{"formula": "CsTcP2O8", "sg": "R-3, No. 148", "xc": "r2SCAN", "first-neighbor distance r(P–O) [Å]": 1.48, "first-neighbor distance r(Tc–O) [Å]": 1.94, "first-neighbor distance r(Cs–O) [Å]": 3.14}
{"formula": "SnInTe", "sg": "R-3m, No. 166", "case": "at 300 K", "xc": "r²SCAN+rVV10", "upper cut-off frequency enclosing 50% of the integrated spectral thermal conductivity κ(ω) for 100 nm grains [cm-1]": 38, "upper cut-off frequency enclosing 90% of the integrated spectral thermal conductivity κ(ω) for 100 nm grains [cm-1]": 63}
{"formula": "GaBa2SbS5", "sg": "Pnma, No. 62", "xc": "r²SCAN with spin–orbit coupling", "bandgap (r2SCAN, SOC included) [eV]": 2.51}
{"formula": "PuBiLi2S4", "sg": "P2/m, No. 10", "xc": "r²SCAN shifted to the HSE06 gap", "calculated excess of the optical onset over the energy gap [eV]": 0.38, "direct absorption onset at α = 10 μm⁻¹ [eV]": 3.71, "direct absorption coefficient at 589 nm [per μm]": 0.00, "ideal solar conversion efficiency of a 0.5 micron thick PV cell without phonon-assisted absorption [%]": 9.2}
{"formula": "PdF2-type MgF2", "case": "hole carriers", "xc": "HSE06 with spin–orbit coupling", "remark": "The holes are so heavy that they may hop rather than move in bands, which the calculation assumes", "Seebeck coefficient at 600 K and a carrier concentration of 1e+18 cm⁻³ [μV K⁻¹]": 894, "Seebeck coefficient at 600 K and a carrier concentration of 1e+19 cm⁻³ [μV K⁻¹]": 695, "Seebeck coefficient at 600 K and a carrier concentration of 1e+20 cm⁻³ [μV K⁻¹]": 497, "Seebeck coefficient at 600 K and a carrier concentration of 1e+21 cm⁻³ [μV K⁻¹]": 300}
{"formula": "P-4m2 InGaSb2(112) [zincblende (110)] on F-43m InAs(110), fit 2", "xc": "r²SCAN+rVV10", "remark": "not checked against measurements", "band offset VBM(film) − VBM(substrate) [eV]": 0.67, "band offset CBM(film) − CBM(substrate) [eV]": 0.49}
{"formula": "Mg2K6O5", "sg": "C2/m, No. 12", "xc": "r2SCAN", "energy above hull (E_hull) [meV/atom]": 86, "E_coh per atom [eV atom⁻¹]": 3.40, "ρ [g/cm3]": 2.30}
{"formula": "GaAlBi2", "sg": "I-42d", "xc": "r²SCAN+rVV10", "formation enthalpy [eV atom⁻¹]": 0.0}
{"formula": "Ti3C", "sg": "R-3c", "xc": "optB88-vdW", "remark": "doubtful: it includes the strain energy of another functional's geometry", "formation enthalpy [eV atom⁻¹]": -0.5}
{"formula": "Ag3Pt2", "sg": "R-3m, No. 166", "xc": "r2SCAN", "average volume per atom [Å^3/atom]": 16}
{"formula": "Rb3K2TlCl6", "sg": "C2/m", "xc": "r²SCAN+rVV10", "m_h* (∥ c) [m_0]": 4.1, "m_h* (∥ b) [m_0]": 4.2}
{"formula": "Be2Ni7Er3 (0001)", "sg": "R-3m, No. 166", "xc": "r2SCAN", "fluorine adsorption energy calculated with the r²SCAN functional [eV]": -2.703}